Simulation summary

Crystal	Symmetry	Method	Plasma frequency [eV]	Rms Fermi velocity [×10⁵ m/s]	Resistivity times mean free path [×10⁻¹⁶ Ω m²]	Lowest plasma frequency [eV]	Highest plasma frequency [eV]	Resistivity times mean free path along best axis [×10⁻¹⁶ Ω m²]
Ca3Rh2Bi3	Cmcm	r2SCAN+rVV10	3.01	4.24	25.2	2.39	3.97	16.2
Y6As2PSe3	C2/m	r2SCAN	4.00	6.66	21.4	3.50	4.26	19.3
InCrZrS3	Cmcm	r2SCAN	1.23	2.19	79.4	0.84	1.46	59.1
CaAuIn$_{2}$	#63	r2SCAN	4.53	8.10	20.8	4.11	5.04	17.0
ScHfNi	#62	r2SCAN	2.30	2.66	27.6	2.10	2.46	22.6
La$_{2}$Pt$_{6}$Al	#164	r2SCAN	3.73	6.21	22.9	3.54	4.08	19.1
Ca$_{2}$NiPtP$_{2}$	#26	r2SCAN	1.05	2.77	130	0.67	1.31	93.2
Ca$_{5}$Pt$_{2}$Au	#140	r2SCAN	2.79	3.64	25.1	2.61	2.88	24.2
W$_{2}$Cr	#139	r2SCAN	6.52	7.15	8.73	6.43	6.70	7.90
Y$_{4}$CSe	#10	r2SCAN	1.48	2.09	50.4	1.15	1.69	39.4
BaLaCu$_{2}$Sb$_{2}$	#164	r2SCAN+rVV10	2.15	3.00	34.8	0.38	2.62	23.6
RhZnGa$_{2}$	#63	r2SCAN	5.59	6.51	11.4	4.05	7.32	7.20
NiSn$_{2}$Te$_{2}$F$_{2}$	#115	r2SCAN	3.56	4.73	19.5	0.45	4.35	13.1
Y6AuP2Se3	C2/m	r2SCAN	2.36	3.21	32.2	1.70	2.69	26.2
La$_{2}$Pt$_{4}$Zn$_{5}$	#69	r2SCAN	3.25	4.60	23.2	3.06	3.60	22.0
Sc$_{2}$PdGa	#123	r2SCAN	4.25	5.21	15.0	3.89	4.41	13.8
K$_{2}$PdVS$_{4}$	#70	r2SCAN+rVV10	1.06	1.27	65.4	0.77	1.41	35.5
monoclinic Mg$_{4}$Zn$_{7}$	-	r2SCAN	3.22	5.51	28.5	2.97	3.55	23.9
Cu7ZnSi2	I4/mmm	r2SCAN	6.91	9.79	10.3	4.90	7.72	8.17
Cu$_{3}$MnTe$_{2}$S$_{2}$	#35	r2SCAN	2.06	3.19	40.0	1.56	2.77	24.0
LaMgNiAl	#36	r2SCAN	2.73	4.01	27.6	2.53	2.89	24.9
UReC$_{2}$	#62	r2SCAN	1.89	1.92	30.5	1.73	2.03	27.9
MgPtSe$_{2}$	#71	r2SCAN+rVV10	0.80	3.07	255	0.45	0.93	199
La$_{2}$Mg$_{15}$Zn$_{2}$	#166	r2SCAN	3.00	4.51	26.8	2.92	3.16	23.9